First-principles data

## Co5In2Ni in R3m
r2SCAN meta-GGA results
volume of the conventional unit cell (hexagonal axes, Z = 3): 327.1 Å³